DFT results

Crystal & Symmetry & Method & Shear modulus (Hill average) [GPa] & Young's modulus (Hill average) [GPa] & Elastic constant C11 [GPa] & Elastic constant C12 [GPa] & Elastic constant C13 [GPa] & Elastic constant C33 [GPa] \\
\hline
ZnHg$_4$Se$_4$Te & I-4m2, tetragonal & Stillinger-Weber (force field) & 17.60 & 47.33 & 74.69 & 34.26 & 42.18 & 70.87 \\
Ti$_2$MnRh$_2$PdGa$_2$ & P-4m2, tetragonal & PET-OMat-S (machine-learned potential) & 73.78 & 194.6 & 283.6 & 104.6 & 151.4 & 230.5 \\
CuGaGe & P4/nmm, tetragonal & PET-MAD-S 1.6 (machine-learned potential) & 31.07 & 83.39 & 129.8 & 67.58 & 68.13 & 125.5 \\
In4Ga3Sb2As5 & R3m & PET-OMAD-S (machine-learned potential) & 26.13 & 67.26 & 93.23 & 34.40 & 29.35 & 100.8 \\